DFT results

Q: What does r2SCAN give for Co₄PtRh₃ (R3m) (remark: doubtful)?
A: The conventional cell volume (hexagonal axes) is 307.2 Å³ and the number of formula units Z is 3.